Calculated properties

At the DFT-r2SCAN level, Na₃Sr₇Pt₂ in #65 shows an average partial charge on sodium by Bader partitioning of 0.41 e, an average partial charge on strontium by Bader partitioning of 0.73 e and an average partial charge on platinum by Bader partitioning of -3.16 e.
At the HSE12s level, a (112̄0) slab of lanthanum fluorosulfide in #187 (film thickness 12.3 Å) shows an E_vac − E_CBM of 2.99 eV.
According to DFT-r2SCAN, CaAg₂HfF₈ in #47 has a bulk elastic modulus of 79 GPa.
At the DD-RSH-CAM level, S vacancy in Mo2SeS3 in P3m1 (site 1b at 1/3 2/3 0.88) shows an acceptor ionization energy (0/1-) of 0.72 eV and a (0/1-) acceptor level below the conduction band of 0.48 eV.
At the DFT-r2SCAN level, KNpF₆ in #225 shows a mean atomic volume of 26.1 Å^3/atom.
According to DFT-r2SCAN, LaBiO₄ in #36 has a magnetic moment per atom of 0.00 Bohr magnetons per atom.
According to r2SCAN+rVV10, RbIn₃Br₄ in #65 has a distance to the convex hull of 72 meV/atom, an energy of cohesion of 2.83 eV atom⁻¹ and a theoretical density of 4.27 g/cm3.
According to DFT-HSE06, TaV₄CN₄ in #156 (remark: doubtful: it includes the strain energy of another functional's geometry) has a formation energy per atom of -1.04 eV atom⁻¹.